First-principles data

Q: What does r2SCAN + SOC give for Cs2MnSnTe4 (space group Fddd)?
A: The magnetic anisotropy energy (MAE) is 0.035 meV per magnetic atom.

Q: What does r2SCAN + SOC give for VPd14Pt (space group P4/mmm)?
A: The magnetic anisotropy energy (MAE) is 0.46 meV per magnetic atom and the spin magnetization μ₀M is 0.09 T.

Task: estimate the r2SCAN + SOC result for CaLaY2Fe (space group P4/mmm).
Answer: magnetic anisotropy energy (MAE) 0.17 meV per magnetic atom

Task: estimate the r2SCAN + SOC result for Ti3NbIn (space group Cmcm).
Answer: magnetic anisotropy energy (MAE) 0.024 meV per magnetic atom and spin magnetization μ₀M 0.24 T